| Formula | Symmetry | Theory | Result |
|---|---|---|---|
| CoPdAu | P4/nmm | r²SCAN | net magnetization 0.60 T; spin polarization at the Fermi level -66 % |
| CsCe(CO3)2 | #15 | r²SCAN+U | net magnetization 0.075 T |
| Mn2NiPd5 | #139 | r²SCAN | net magnetization 1.07 T; spin polarization at the Fermi level -60 % |
| Sr2Ni16Al | #160 | r²SCAN | net magnetization 0.37 T; spin polarization at the Fermi level -68 % |
| Ba7Nb3O15 | #1 | r²SCAN | net magnetization 0.028 T |
| Bi4MnFe3O12 | P1 | r²SCAN+U | net magnetization 0.046 T |
| Ti4GaSn | #187 | r²SCAN | net magnetization 0.098 T; spin polarization at the Fermi level -37 % |
| EuHI | #129 | r²SCAN+rVV10 | net magnetization 1.11 T |
| Ba4Sr3 | #191 | r²SCAN | net magnetization 0.021 T; spin polarization at the Fermi level -22 % |
| C26H32N6NiO8 | #2 | r²SCAN+rVV10 | net magnetization 0.037 T |
| Ni14GaSb | #123 | r²SCAN | net magnetization 0.51 T; spin polarization at the Fermi level -76 % |
| Ta2Se3S | P-6m2 | r²SCAN+rVV10 | net magnetization 0.14 T; spin polarization at the Fermi level -35 % |
| BaCa3Rh | #194 | r²SCAN | net magnetization 0.041 T; spin polarization at the Fermi level 9 % |
| MnFe2Sb2(PO4)6 | R-3 | r²SCAN+U | net magnetization 0.13 T |
| Cs3U2Ge2O11 | #14 | r²SCAN+U | net magnetization 0.034 T |
| CdPaF6 | #225 | r²SCAN | net magnetization 0.067 T |